Calculated properties

HISS run on trigonal LaSc2NC2 in No. 164 finished: unit-cell volume = 87.00 Å³, number of formula units Z = 1
r2SCAN+U run on BeMnCl4 in I-42m finished: unit cell volume (Z = 2) = 323.4 Å³, volume per atom = 26.95 Å³
r2SCAN+D3(BJ) run on triclinic ordered HfSe2Br0.5Cl1.5 in No. 1 finished: unit-cell volume (10 atoms) = 257.4 Å³
PBE run on monoclinic HfMoV2O8 in No. 3 finished: cell volume (Z = 1) = 148.2 Å³
r²SCAN run on tetragonal Sc3ZrO in No. 123 finished: unit cell volume (Z = 1) = 94.45 Å³
r²SCAN run on tetragonal Ba3Zr2O7 in No. 139 finished: unit cell volume = 386.2 Å³, number of atoms in the cell = 24
PBEsol run on tetragonal MnCoNi6 in No. 123 finished: volume of the conventional unit cell (8 atoms) = 85.08 Å³
PBEsol run on hexagonal ordered Zr0.125Ti0.875S in No. 187 finished: cell volume (16 atoms) = 235.8 Å³, volume per atom = 14.74 Å³